Calculated properties

With r2SCAN+rVV10, we obtain for the orthorhombic CaZrO$_3$(100)/monolayer MoS$_2$ interface (remark: this method missed its lab check) an out-of-plane static dielectric constant of the film material (bulk value) of 28.4 and a bulk high-frequency dielectric constant of the film material along the film normal of 4.32.